[r2SCAN meta-GGA] HoVB4 (Pbam): optical reflectivity R at 450 nm = 45 %, optical reflectivity R at 550 nm = 46 %, optical reflectivity R at 633 nm = 47 %, optical reflectivity R at 650 nm = 48 %
[r2SCAN meta-GGA] Zn2Pt5Hf (I4/mmm, #139): optical reflectivity R at 450 nm = 59 %, optical reflectivity R at 550 nm = 52 %, optical reflectivity R at 633 nm = 50 %, optical reflectivity R at 650 nm = 50 %